DFT results

SCAN run on orthorhombic Ag2SO4 (space group Fddd) finished: formation energy = -1.0 eV per atom; vs lab value: formation enthalpy -170.5 kcal/mol, or -1.056 eV/atom (298 K)
HSE run on AuIn2Sn2Sb (gold indium tin antimonide) (space group No. 166) (remark: doubtful: it includes the strain energy of another functional's geometry) finished: formation energy = 0.0 eV per atom
HSE run on intermetallic W4Mo5 (space group No. 139) (remark: doubtful: it includes the strain energy of another functional's geometry) finished: formation energy = 0.0 eV per atom
r2SCAN+U run on AcCrTeO6 (space group P312) finished: formation energy = -2.4 eV per atom
r²SCAN run on Ni2Sb3Te (space group No. 6) finished: formation energy = -0.2 eV per atom
r²SCAN run on intermetallic Mg5Rh6Al (space group No. 71) finished: formation energy = -0.6 eV per atom
GGA-PBEsol run on HgZn5S5Se (space group No. 156) finished: formation energy = -0.7 eV per atom
r²SCAN run on intermetallic HfPdZn (space group No. 123) finished: formation energy = -0.5 eV per atom